Computed values

r2SCAN+rVV10 gives Cl6Hg3SnTe2 [#12] a Bader partial charge averaged over Hg sites of 0.38 e, a Bader partial charge averaged over Sn sites of 2.13 e, a Bader partial charge averaged over Te sites of 0.18 e and a Bader partial charge averaged over Cl sites of -0.61 e.

r2SCAN gives tetrataenite (FeNi) a Bader partial charge averaged over Fe sites of 0.32 e and a Bader partial charge averaged over Ni sites of -0.32 e.